Calculated properties

With DFT (PBE), we obtain for lutetium chromite (R3̄c) a CBM effective mass of 1.09 m0.

Calculations on N3 Nb2 Ti1 (P6̄m2) with DFT (PBEsol) (remark: doubtful) yield an electrical resistivity at 300 K of 33.1 μΩ·cm.

Calculations on eta-TiNi3 (P63/mmc) with DFT (r2SCAN) yield a theoretical density of 8.17 g cm⁻³, an energy relative to competing phases of -101 meV atom⁻¹, a crystal binding energy relative to isolated atoms of 5.13 eV/atom and a N(E_F) of 0.17 per eV per atom.

With hybrid DFT (HSE06), we obtain for As1 Li1 Se2 Zn3 (Imm2) a calculated band gap of 1.82 eV.